{"formula": "MoO4Sc", "sg": "Pbcn", "xc": "r²SCAN+U", "cell volume (24 atoms) [Å³]": 277.0}
{"formula": "Al4As4SeZn", "sg": "R3m", "xc": "HSE06", "cell volume (hexagonal axes, Z = 3) [Å³]": 690.3, "volume per atom [Å³]": 23.01}
{"formula": "Cd2STe", "sg": "Cm", "xc": "Stillinger-Weber (force field)", "cell volume [Å³]": 697.4, "number of formula units Z": 6, "volume per atom [Å³]": 29.06}
{"formula": "RbBe2F5", "sg": "C2", "xc": "r2SCAN", "cell volume (16 atoms) [Å³]": 224.7}
{"formula": "Pd2SbY", "sg": "P63/mmc", "xc": "SevenNet-0 (machine-learned potential)", "cell volume [Å³]": 165.8, "number of atoms in the cell": 8, "volume per atom [Å³]": 20.73}
{"formula": "Be4MgS3Se2", "sg": "C2", "xc": "r²SCAN+rVV10", "cell volume (20 atoms) [Å³]": 336.8}
{"formula": "HgZn4Te5", "sg": "I-4m2", "xc": "PBEsol", "cell volume [Å³]": 579.8, "number of formula units Z": 2}
{"formula": "Zn5SSe4", "sg": "I-4m2", "xc": "PET-MAD-S 1.6 (machine-learned potential)", "cell volume [Å³]": 441.6, "number of formula units Z": 2}
{"formula": "CoGa5Y", "sg": "P4/mmm", "xc": "r2SCAN", "cell volume [Å³]": 118.5, "number of formula units Z": 1}
{"formula": "YPdP", "sg": "F-43m", "xc": "PET-OMAD-S+D3(BJ) (machine-learned potential)", "cell volume (Z = 4) [Å³]": 228.1, "volume per atom [Å³]": 19.01}
{"formula": "IrMo7Se16", "sg": "P1", "xc": "r²SCAN+rVV10", "cell volume (Z = 1) [Å³]": 499.2}
{"formula": "CaMgBeN2", "sg": "P21/c", "xc": "r2SCAN", "cell volume (Z = 4) [Å³]": 235.6}